Simulation summary

DFT (r2SCAN) run on V4Mn5Si in P4/mmm finished: cell volume per atom = 13.1 Å³/atom
DFT-PBEsol run on TiFe3Al2 in P4/mmm finished: cell volume per atom = 12.0 Å³/atom